Computed values

We ran Boltzmann equation in the hybrid HSE06, with N's mass set to 100 on Zn₂TaN₃ (space group No. 36) (temperature: 300, grain: 50, mass of: N, mass: 100.0) and found that its average lattice thermal conductivity at 300 K from the Boltzmann transport equation (HSE06, mass of one element changed) is 15.55 W/m-K, its lattice thermal conductivity along the most conductive direction at 300 K from the Boltzmann transport equation (HSE06, atomic mass of one element changed) is 18.81 W/m-K, its smallest eigenvalue of κ_lat (HSE06, phonon BTE, T = 300 K, one element's mass altered) is 13.52 W/m-K, its lattice thermal conductivity anisotropy ratio κ_max/κ_min at 300 K (BTE, HSE06, one element's mass changed) is 1.39, its average isotopically pure lattice thermal conductivity at 300 K (BTE, HSE06, atomic mass of one element changed) is 15.81 W/m-K and its HSE06-BTE average phonon linewidth normalized by frequency at 300 K with mass substitution on one element is 0.69 %.